According to r²SCAN, the (100) surface of ScRu3C [Pm-3m] (ending in Ru2C over ScRu) has a work function Φ of 4.95 eV.

According to r2SCAN + spin-orbit coupling, tantalum iridium sulfide (TaIrS$_{4}$) [Pmn2$_{1}$, no. 31] has a r2SCAN-calculated gap including spin-orbit effects of 0.51 eV.

At the r2SCAN+rVV10 level, the SrZn$_{2}$As$_{2}$(10$\bar{1}$1)/orthorhombic barium titanate (100) interface shows a work of separation of 1.22 J m-2, a minimum interfacial distance of 2.27 Å and an interface dipole of -0.293 eV.

At the r²SCAN level, Pt4Ag5 [Cm] shows a modulus of rigidity of 46.6 GPa, a modulus of elasticity in tension of 127 GPa, a Poisson ratio of 0.37, a density of 15 g/cc, a hydrostatic bulk modulus of 158 GPa and a universal anisotropy of 0.91.

According to r²SCAN, yttrium iron platinum silicide (Y$_{2}$FePt$_{3}$Si$_{4}$) [P$\bar{4}$m2, no. 115] has an E$_{f}$ of -1.02 eV per atom.

At the r²SCAN level, niobium palladium telluride (NbPd$_{6}$Te) [P4/mmm, no. 123] shows a number of electrons in occupied 5p states per Te atom of 4.1 and a DOS-weighted average of E − E$_{F}$ over occupied Te 5p states of -4.45 eV.

According to r2SCAN+rVV10, Ba3P3I2 [Pnma] has a bulk elastic modulus of 32 GPa.

According to r²SCAN, magnesium iridium silicide (MgIr$_{2}$Si) [P4/mmm, no. 123] has a Fermi-level DOS projected onto Ir 5d orbitals (per eV per Ir atom) of 0.44 and a Fermi-level DOS projected onto Si 3p orbitals (per eV per Si atom) of 0.12.

At the r2SCAN+U level, KCo(SeO4)2 [C2/m] shows an E$_{hull}$ of 11 meV/atom and a density of 3.62 g/cc.

According to r²SCAN, intermetallic TiV$_{5}$Ir$_{2}$ [P$\bar{4}$m2, no. 115] has a DOS at E$_{F}$ of 0.57 per eV per atom.

According to r2SCAN with HSE06 band edges, thulium incorporated on the mercury sublattice (Tm$_{Hg}$) in Ag$_{2}$HgGeS$_{4}$ [Pc, no. 7] (in the growth regime where the defect forms most readily) has a formation energy (charge +1, Fermi level at VBM) of -0.18 eV, a formation energy (charge 0, Fermi level at VBM) of 1.35 eV and a formation energy (charge -1, Fermi level at VBM) of 3.28 eV.

According to r²SCAN, Ni7Sn8 [P2/m] has a Fermi-level DOS projected onto Ni 3d orbitals (per eV per Ni atom) of 0.37, a Fermi-level DOS projected onto Sn 5s orbitals (per eV per Sn atom) of 0.046 and a Fermi-level DOS projected onto Sn 5p orbitals (per eV per Sn atom) of 0.25.

According to r2SCAN+rVV10, Sn$_{3}$GeTe$_{4}$ [Cm, no. 8] has a density of 6.33 g/cc, an energy relative to competing phases of 13 meV/atom, a cohesive energy per atom of 3.28 eV per atom and a D(E$_{F}$) of 0.01 per eV per atom.

According to r²SCAN, WRuRhPt [Pmmm] has an average Bader charge of W of 1.14 e, an average Bader charge of Ru of -0.09 e, an average Bader charge of Rh of -0.28 e and an average Bader charge of Pt of -0.76 e.

According to r²SCAN, Sr3SnGe3 [Cmcm] has a mean atomic volume of 28.0 Å^3/atom.

At the r²SCAN level, intermetallic Ba$_{2}$Sr$_{3}$InAl$_{5}$ [P$\bar{6}$m2, no. 187] shows an average Bader charge of Ba of 0.99 e, an average Bader charge of Sr of 1.24 e, an average Bader charge of In of -2.22 e and an average Bader charge of Al of -0.70 e.